Computed values

According to r²SCAN, InGaAl₂Sb₄ (#12) has an E_form of 0.03 eV per atom.

At the r²SCAN level, a randomly substituted solid solution of Ag₀.₂₅Cu₀.₇₅AlS₂ (#122) shows an E_form of -0.95 eV per atom.

According to r2SCAN+rVV10, Na₂AgSnCl₆ (#146) has an E_form of -1.43 eV per atom.

At the r²SCAN level, Mg₃BeSe₂Te₂ (#160) shows an E_form of -1.07 eV per atom.